Crystal	Symmetry	Functional	Result
monoclinic Y2S2Se	C2/m	SOGGA11	conventional cell volume 556.3 Å³; number of formula units Z 4; volume per atom 27.81 Å³
monoclinic Bi3AlO6	Cm	MACE-MPA-0 (machine-learned potential)	conventional cell volume (20 atoms) 300.3 Å³
monoclinic PbMg4Te3Se2	C2/m	r2SCAN	conventional cell volume 513.7 Å³; number of formula units Z 2; volume per atom 25.69 Å³
cubic Ni2AuAg	Fm-3m	LAK	conventional cell volume (Z = 4) 239.7 Å³
Pd3TaTeSe7	Pm	r2SCAN+D3(BJ)	conventional cell volume 261.1 Å³; number of atoms in the cell 12
tetragonal YFeSi	P4/nmm	OFR2	conventional cell volume (6 atoms) 103.5 Å³
orthorhombic Hf3ZrCN3	Pmm2	r2SCAN	conventional cell volume 95.59 Å³; number of formula units Z 1
tetragonal Cd8S3Se3Te2	P4mm	rev-vdW-DF2	conventional cell volume 378.9 Å³; number of formula units Z 1
hexagonal Ag2V3S6Te	P-62m	r2SCAN	conventional cell volume (12 atoms) 213.0 Å³; volume per atom 17.75 Å³
hexagonal BaCuP	P63/mmc	r2SCAN	conventional cell volume 140.0 Å³; number of atoms in the cell 6; volume per atom 23.33 Å³
BaLuO(BO3)	P-6	r2SCAN	conventional cell volume (Z = 1) 100.5 Å³
monoclinic La3NiGe3	C2/m	r2SCAN	conventional cell volume (28 atoms) 675.9 Å³
VMnH4	R-3m	r2SCAN	conventional cell volume (hexagonal axes) 122.2 Å³; number of formula units Z 3; volume per atom 6.790 Å³
V12AlSn3	Fm-3	PBEsol	conventional cell volume 923.6 Å³; number of atoms in the cell 64
tetragonal LaTaSi	P4/nmm	r2SCAN	conventional cell volume 138.7 Å³; number of atoms in the cell 6; volume per atom 23.11 Å³
cubic KRbTe	F-43m	WC	conventional cell volume 571.2 Å³; number of atoms in the cell 12; volume per atom 47.60 Å³
triclinic CdP4O11	P-1	r2SCAN	conventional cell volume 867.2 Å³; number of atoms in the cell 64; volume per atom 13.55 Å³
CuBiSe2	R3m	mBEEF	conventional cell volume (hexagonal axes, 12 atoms) 351.0 Å³; volume per atom 29.25 Å³
hexagonal SnCdTe2	P63mc	rev-vdW-DF2	conventional cell volume 292.5 Å³; number of formula units Z 2
PbSnS2	Cm	rVV10	conventional cell volume (8 atoms) 218.3 Å³
rhombohedral molybdenum(IV) sulfide	-	rev-vdW-DF2	conventional cell volume (hexagonal axes, Z = 3) 160.9 Å³
Fe4HfSi3	P4/mmm	MS-PBEl	conventional cell volume 91.22 Å³; number of atoms in the cell 8
cubic PuRh3	Pm-3m	rVV10	conventional cell volume 65.92 Å³; number of formula units Z 1
orthorhombic NaCu5O2(SeO3)2Cl3	Pnma	r2SCAN+U	conventional cell volume (76 atoms) 1204 Å³; volume per atom 15.84 Å³
orthorhombic TiTa2B4	Immm	LAK	conventional cell volume 144.4 Å³; number of formula units Z 2; volume per atom 10.31 Å³
zinc metagermanate ilmenite	-	r2SCAN+rVV10	conventional cell volume (hexagonal axes) 293.4 Å³; number of formula units Z 6
tetragonal FeCo4Al5	P4/mmm	r2SCAN	conventional cell volume (10 atoms) 116.1 Å³
rhombohedral Mg2Cd3S3Te2	R3m	LDA	conventional cell volume (hexagonal axes) 815.6 Å³; number of formula units Z 3
cubic RbKNaSb	F-43m	PET-OMat-S (machine-learned potential)	conventional cell volume 573.6 Å³; number of formula units Z 4
beta-ThNi2P2	-	r2SCAN	conventional cell volume 151.1 Å³; number of atoms in the cell 10; volume per atom 15.11 Å³
trigonal Ag8Li	P-3m1	PBEsol	conventional cell volume (Z = 1) 148.3 Å³; volume per atom 16.47 Å³
hexagonal GaB5N3P3	P-6m2	optB88-vdW	conventional cell volume 162.2 Å³; number of formula units Z 1